DFT results

| compound | space group | system | method | result |
|---|---|---|---|---|
| PtNb2W | Amm2, #38 | - | BEEF-vdW | electronic DOS in a window of about ±0.2 eV centered on the Fermi energy 1.054 states/eV per atom |
| InTaNi2 | P4/mmm | - | AM05 | electronic DOS in a window of about ±0.2 eV centered on the Fermi energy 0.651 states/eV per atom; average electron speed at the Fermi level 3.406 10⁵ m/s |
| AlHf2O | P63/mmc, #194 | - | HISS | electronic DOS in a window of about ±0.2 eV centered on the Fermi energy 0.317 states/eV per atom |
| GaRu2Sc3 | P4/mmm, #123 | (001) plane strained biaxially by +1% | PBEsol | electronic DOS in a window of about ±0.2 eV centered on the Fermi energy 0.500 states/eV per atom; energy difference ΔE with respect to the unstrained lattice 2.390 meV atom⁻¹; average in-plane normal stress (+ tensile, − compressive) 1.986 GPa |
| IrCuZnGa | I-4m2 | (100) surface, 9.5 Å film | HSE12 | electronic DOS in a window of about ±0.2 eV centered on the Fermi energy 0.203 states/eV per atom |
| YGaGe | P3m1 | (11-20) surface, 4.1 Å film | HISS | electronic DOS in a window of about ±0.2 eV centered on the Fermi energy 0.405 states/eV per atom |
| CoIr2Nb | Cmcm, #63 | - | HSE06 | electronic DOS in a window of about ±0.2 eV centered on the Fermi energy 0.302 states/eV per atom |
| PbCuSc | P-62m, #189 | (10-10) plane strained biaxially by -1.6% | TASK | electronic DOS in a window of about ±0.2 eV centered on the Fermi energy 0.156 states/eV per atom |
| Cu2Ni7 | P-31m, #162 | - | PBEsol | electronic DOS in a window of about ±0.2 eV centered on the Fermi energy 1.486 states/eV per atom; spin polarization near EF -74.30 %; GH 93.56 GPa; VRH Young's modulus 245.2 GPa; elastic constant C11 371.4 GPa; elastic constant C12 150.7 GPa |
| SnAgCuY2 | Amm2, #38 | - | PBEsol | electronic DOS in a window of about ±0.2 eV centered on the Fermi energy 0.715 states/eV per atom; GH 32.05 GPa; VRH Young's modulus 84.63 GPa; VRH Poisson's ratio 0.320; isotropic aggregate VP 4.116 km s⁻¹; polycrystalline transverse sound velocity 2.116 km s⁻¹ |
| MoSi2 | P4/mmm | on the lattice of FeSi2 | r²SCAN | electronic DOS in a window of about ±0.2 eV centered on the Fermi energy 0.598 states/eV per atom; average electron speed at the Fermi level 3.979 10⁵ m/s |
| IrPt | I41/amd | - | HISS | electronic DOS in a window of about ±0.2 eV centered on the Fermi energy 0.719 states/eV per atom; average electron speed at the Fermi level 6.218 10⁵ m/s |